crystal & symmetry & system & method & remark & E$_f$ [eV] \\
\hline
Cd$_3$MgTe$_4$ & P$\bar{4}$3m & neutral Cd vacancy ($\mathrm{V_{Cd}}$), Cd-rich & r2SCAN+rVV10 & - & 3.14 \\
Ga6AlAs7 & C2 & neutral Ga-on-As antisite (site 1 of 4), 56-atom cell, from the pure elements & r2SCAN+SOC & doubtful: it includes the strain energy of another functional's geometry & 2.62 \\